Computed values

Ba4GaSi3 in Pmm2; r2SCAN meta-GGA; states at the Fermi level: 0.36 per eV per atom
NaZnVF6 in P-31c; r²SCAN+U; field gradient Vzz (Na): -0.061 ×10²¹ V/m²; field gradient's asymmetry (Na): 0.00; quadrupole coupling size (Na): 0.153 MHz; highest NQR line (Na): 0.076 MHz; field gradient Vzz (Zn): 2.19 ×10²¹ V/m²; field gradient's asymmetry (Zn): 0.00
C8H12N2O5 in P-1; r²SCAN+rVV10; electrons per atom (filled shells, C 2p): 2.5; band centre from the valence band top (filled shells, C 2p): -5.37 eV; electrons per atom (filled shells, H 1s): 0.7; band centre from the valence band top (filled shells, H 1s): -5.42 eV; electrons per atom (filled shells, O 2p): 4.5; band centre from the valence band top (filled shells, O 2p): -3.51 eV
Hf3Ta2Co2 in C2/m; DFT (PBEsol); density: 14.18 g/cm³; mean distance to the nearest neighbour: 2.538 Å; lattice constant a: 10.75 Å; lattice constant b: 3.072 Å; lattice constant c: 7.953 Å; β of the conventional cell: 115.1 °